crystal	space group	system	method	result
TiClI3	P63mc	P = 6 GPa	PBEsol+DMFT	largest screened d-shell local moment in the paramagnetic phase 0.000 μ_B; maximum short-time (τ = 0) d-shell moment 1.453 μ_B
MoZnO3	R-3	-	PBEsol+DMFT	largest screened d-shell local moment in the paramagnetic phase 0.480 μ_B; maximum short-time (τ = 0) d-shell moment 1.724 μ_B; mass enhancement factor 1.404
Al5CoY	P4/mmm	-	PBEsol+DMFT	largest screened d-shell local moment in the paramagnetic phase 0.037 μ_B; maximum short-time (τ = 0) d-shell moment 1.317 μ_B
Co2ZrSb2	P-3m1	P = 6 GPa	PBEsol+DMFT	largest screened d-shell local moment in the paramagnetic phase 0.152 μ_B; maximum short-time (τ = 0) d-shell moment 1.373 μ_B; mass enhancement factor 1.302
V2TaSi6	C222	under biaxial strain of -1.5% in the (001) plane	PBEsol+DMFT	largest screened d-shell local moment in the paramagnetic phase 0.189 μ_B; maximum short-time (τ = 0) d-shell moment 1.833 μ_B; mass enhancement factor 1.161
Ti6Al2O	P-3m1	(0001) surface, 9.3 Å film	PBEsol+DMFT	largest screened d-shell local moment in the paramagnetic phase 0.496 μ_B; maximum short-time (τ = 0) d-shell moment 1.708 μ_B; mass enhancement factor 1.393
CuCo9WTi	R3m	uniaxial strain ∥ [1-100]: -0.75%	PBEsol+DMFT	largest screened d-shell local moment in the paramagnetic phase 0.650 μ_B; maximum short-time (τ = 0) d-shell moment 1.613 μ_B; mass enhancement factor 1.834
Co3FeCr2Ta6	Immm	-	PBEsol+DMFT	largest screened d-shell local moment in the paramagnetic phase 0.770 μ_B; maximum short-time (τ = 0) d-shell moment 1.837 μ_B; mass enhancement factor 1.964
Fe3TlCd2	P4/mmm	-	PBEsol+DMFT	largest screened d-shell local moment in the paramagnetic phase 2.358 μ_B; maximum short-time (τ = 0) d-shell moment 2.573 μ_B
Zn2Au3Mo	P4/mmm	-	PBEsol+DMFT	largest screened d-shell local moment in the paramagnetic phase 0.225 μ_B; maximum short-time (τ = 0) d-shell moment 1.842 μ_B; mass enhancement factor 1.135
Ni2SbTe3	P-3m1	Ga(Ni) (next to 6 Te), substitution level 1/12	PBEsol+DMFT	largest screened d-shell local moment in the paramagnetic phase 0.107 μ_B; maximum short-time (τ = 0) d-shell moment 1.007 μ_B
Co5Fe2Si (100)	Pbam	film thickness 4.8 Å	PBEsol+DMFT	largest screened d-shell local moment in the paramagnetic phase 2.735 μ_B; maximum short-time (τ = 0) d-shell moment 2.892 μ_B